Simulation summary

rhombohedral Bi2PTeI in R3m, no. 160 / HSE06 with spin-orbit coupling / spin splitting at the conduction edge in HSE06: 376 meV / band gap with spin-orbit coupling in HSE06: 0.11 eV / spin splitting at the valence edge in HSE06: 191 meV / excess of the least direct gap over the band gap with spin-orbit coupling in HSE06: 0.01 eV / valley splitting of the valence edge in HSE06: 0.000 meV